[r2SCAN+rVV10] C-ended WC(0001) with a Nb(110) overlayer: film–substrate separation = 1.45 angstrom
[r2SCAN+rVV10] InTaO4(010) with a Bi(0001) overlayer: film–substrate separation = 2.38 angstrom
[r2SCAN+rVV10] Mo2C(101) with a Ba(110) overlayer: film–substrate separation = 2.24 angstrom
[r2SCAN+rVV10] W(110) on ZrO2(−111) (baddeleyite structure): film–substrate separation = 1.54 angstrom
[r2SCAN+rVV10] YAlO3(100) with an Au(001) overlayer: film–substrate separation = 2.24 angstrom
[r2SCAN+rVV10] tetragonal zirconia-structured ZrO2(101) with an Ir(111) overlayer: film–substrate separation = 2.06 angstrom
[r2SCAN+rVV10] ReO3(110) with an Au(001) overlayer: film–substrate separation = 2.16 angstrom
[r2SCAN+rVV10] NiAl(110) on Ta2O5(110) (B-type pentoxide structure): film–substrate separation = 2.13 angstrom
[r2SCAN+rVV10] Sn(100) on HfO2(110) (polar orthorhombic hafnia structure): film–substrate separation = 2.44 angstrom
[r2SCAN+rVV10] LiCl(110) with a CuAu(101) overlayer: film–substrate separation = 2.65 angstrom
[r2SCAN+rVV10] Sn(100) on NaTaO3(010) (orthorhombic perovskite structure): film–substrate separation = 2.45 angstrom
[r2SCAN+rVV10] Ti-ended PbTiO3(100) with a TiN(001) overlayer: film–substrate separation = 1.86 angstrom
[r2SCAN+rVV10] Ru(0001) on Sb2O3(100) (valentinite structure): film–substrate separation = 2.16 angstrom
[r2SCAN+rVV10] quartz-structured SiO2(0001) with a Zn(0001) overlayer: film–substrate separation = 3.38 angstrom
[r2SCAN+rVV10] CuAlO2(01−12) with an Ir(111) overlayer: film–substrate separation = 2.04 angstrom
[r2SCAN+rVV10] BeO(10−10) with an AgMg(110) overlayer: film–substrate separation = 2.27 angstrom
[r2SCAN+rVV10] Pt(001) on KCl(110) (rock salt structure): film–substrate separation = 2.53 angstrom
[r2SCAN+rVV10] Co(0001) on Ta2O5(100) (B-type pentoxide structure): film–substrate separation = 1.64 angstrom
[r2SCAN+rVV10] HfSiO4(100) with a TiN(001) overlayer: film–substrate separation = 2.09 angstrom
[r2SCAN+rVV10] Au(111) on Si-ended La2SiO5(010) (X1 oxyorthosilicate structure): film–substrate separation = 2.16 angstrom
[r2SCAN+rVV10] Sr2TiO4(001) with a NiAl(110) overlayer: film–substrate separation = 2.51 angstrom
[r2SCAN+rVV10] BaO-ended BaSnO3(001) with an Ag(111) overlayer: film–substrate separation = 2.96 angstrom
[r2SCAN+rVV10] CaWO4(112) with a Sn(100) overlayer: film–substrate separation = 2.11 angstrom
[r2SCAN+rVV10] polar orthorhombic hafnia-structured HfO2(110) with an Au(111) overlayer: film–substrate separation = 2.34 angstrom